{"formula": "LaCu3Cr4O12", "sg": "Im-3", "xc": "r²SCAN+U", "bulk modulus [GPa]": 223}
{"formula": "MgPd₅Se", "sg": "P4/mmm, no. 123", "xc": "r2SCAN", "bulk modulus [GPa]": 140}
{"formula": "La₆GeBi₂Te₃", "sg": "C2/m, no. 12", "xc": "r²SCAN+rVV10", "bulk modulus [GPa]": 57}
{"formula": "BaAuSF", "sg": "Cmme", "xc": "r2SCAN", "bulk modulus [GPa]": 53}
{"formula": "Ti₆TaMo₂", "sg": "C2/m, no. 12", "xc": "r2SCAN", "bulk modulus [GPa]": 142}
{"formula": "Cu₂NiSnS₄", "sg": "P1, no. 1", "xc": "r2SCAN", "bulk modulus [GPa]": 76}
{"formula": "AgCoO₂", "sg": "P6₃/mmc, no. 194", "xc": "r²SCAN+U", "bulk modulus [GPa]": 188}
{"formula": "chalcopyrite CuGaSe₂", "experimental value": "bulk modulus = 71 GPa (chalcopyrite)", "xc": "r2SCAN", "bulk modulus [GPa]": 70}
{"formula": "PtI₂", "sg": "Im3̄m, no. 229", "xc": "r2SCAN", "bulk modulus [GPa]": 17}
{"formula": "AuSnBi", "sg": "P-43m", "xc": "PET-OMat-S (machine-learned potential)", "bulk modulus [GPa]": 66}
{"formula": "UPd5Al2", "sg": "I4/mmm", "xc": "r2SCAN", "bulk modulus [GPa]": 149}
{"formula": "In2B2PAs3", "sg": "Cm", "xc": "PET-OMat-S (machine-learned potential)", "bulk modulus [GPa]": 76}
{"formula": "BaCr2P2", "sg": "I4/mmm", "xc": "r2SCAN", "bulk modulus [GPa]": 61}
{"formula": "MgZnV₄O₁₀", "sg": "Amm2, no. 38", "xc": "r²SCAN+U", "bulk modulus [GPa]": 113}
{"formula": "Y3Pt12Sn", "sg": "P4/mmm", "xc": "r2SCAN", "bulk modulus [GPa]": 194}
{"formula": "Zr₂AuZn", "sg": "Pmmm, no. 47", "xc": "HSE06", "bulk modulus [GPa]": 120}
{"formula": "Fe2Co3", "sg": "R-3m", "xc": "r2SCAN", "bulk modulus [GPa]": 199}
{"formula": "WNb6Pd", "sg": "I4/mmm", "xc": "PET-MAD-S 1.6 (machine-learned potential)", "bulk modulus [GPa]": 151}
{"formula": "Y₂Pt₄PbGa", "sg": "P3̄1m, no. 162", "xc": "SevenNet-l3i5 (machine-learned potential)", "bulk modulus [GPa]": 113}
{"formula": "InGa₅Se₅S", "sg": "Cm, no. 8", "xc": "rVV10", "bulk modulus [GPa]": 31}
{"formula": "Y₄FeGa₆Ge₆", "sg": "Im3̄m, no. 229", "xc": "r2SCAN", "bulk modulus [GPa]": 81}
{"formula": "CeVOTe2", "sg": "C2/m", "xc": "r2SCAN", "bulk modulus [GPa]": 64}
{"formula": "GaAl3O6", "sg": "P-1", "xc": "r2SCAN", "bulk modulus [GPa]": 199}
{"formula": "Sc₃GaC", "sg": "Pm3̄m, no. 221", "xc": "r2SCAN", "bulk modulus [GPa]": 108}